DFT results

| compound | space group | method | computed absorption edge offset above Eg [eV] | direct absorption onset at α = 10 μm⁻¹ [eV] | α at 589 nm (direct transitions only) [per μm] | ideal solar cell efficiency for a 0.5 μm thick absorber with direct absorption only [%] |
|---|---|---|---|---|---|---|
| CaNa2NpTe4 | #10 | r²SCAN+rVV10 shifted to the HSE06 gap | 0.36 | 1.77 | 12 | 23.5 |
| AuLiPbSe2 | #13 | r²SCAN+rVV10 shifted to the HSE06 gap | 1.19 | 2.62 | 0.98 | 7.6 |